Computed values

AlNTi2 (space group P63/mmc, #194), dilute Cr dopant / DFT (r2SCAN) (remark: it replaces Al) / heat of solution at saturation: 0.68 eV / change of volume: 0.7 Å³ per solute atom / solute moment: 3.2 μB
Y3NiAl3Ge2 (space group P-62m) / MS2 / density of states within about 0.2 eV of the Fermi level: 0.485 states/eV per atom
BaC4Co3O12 (space group R3, #146) / r2SCAN+U (remark: Some of its fitted couplings may be false, so none of these values can be relied on) / Curie Weiss temperature: -6.8 K
C4F6O4Ru (space group P-1, #2) / r2SCAN+rVV10 shifted to the HSE06 gap / calculated onset above band gap: 0.10 eV / onset of direct absorption at 10 per μm: 3.94 eV / direct absorption at 589 nm: 0.00 per μm / efficiency of an ideal solar cell 0.5 μm thick by direct absorption: 4.8 %